Computed values

Task: estimate the r2SCAN+rVV10 result for CdSrSbBr [R-3m].
Answer: volume 31.8 Å3/atom

Task: estimate the DFT (r2SCAN) result for Ag2OsSc8 [C2/m].
Answer: volume 21.5 Å3/atom

Task: estimate the DFT (r2SCAN) result for Ti2Sc2N3 [C2/m].
Answer: volume 12.0 Å3/atom

Q: What does PET-MAD-S 1.6 (machine-learned potential) give for Cd3MgBa2Ge4 [C222]?
A: The volume is 24.9 Å3/atom.

Task: estimate the r2SCANh result for AgCu15P16N32 [I-4].
Answer: volume 9.6 Å3/atom

Q: What does r2SCAN+rVV10 give for Hg2AgBr5 [Cm]?
A: The volume is 29.4 Å3/atom.

Task: estimate the DFT (r2SCAN) result for Zn2Sc [P63/mmc].
Answer: volume 16.5 Å3/atom

Task: estimate the PET-OMat-S (machine-learned potential) result for InTi4As3 [P63/mmc] (under biaxial strain of +1% in the (11-20) plane).
Answer: volume 18.8 Å3/atom

Task: estimate the LDA+U result for InAuO2 [R-3m].
Answer: volume 14.2 Å3/atom

Q: What does PET-OMat-S (machine-learned potential) give for In2AlBaGe [Imm2]?
A: The volume is 27.8 Å3/atom.

Task: estimate the DFT (r2SCAN) result for Sc2Au2In [P4/mbm].
Answer: volume 20.2 Å3/atom

Task: estimate the DFT (r2SCAN) result for FeYSi2 [Cmcm].
Answer: volume 16.8 Å3/atom

Q: What does DFT (LDA) give for SrPtTeO6 [P312]?
A: The volume is 13.6 Å3/atom.

Task: estimate the DFT (LDA) result for In3AsSb2 [P63mc].
Answer: volume 31.7 Å3/atom

Q: What does hybrid DFT (HSE06) give for AgSrSi3 [I4mm] (under biaxial strain of +2.4% in the (110) plane)?
A: The volume is 20.3 Å3/atom.

Task: estimate the DFT (r2SCAN) result for Ga5Rh6Ni [Immm].
Answer: volume 13.3 Å3/atom